When tetragonal Fe$_2$Co$_2$PtNi (P4/mmm) is calculated with EAM (force field), the unit cell volume (Z = 1) is 69.21 Å³ and the volume per atom is 11.53 Å³.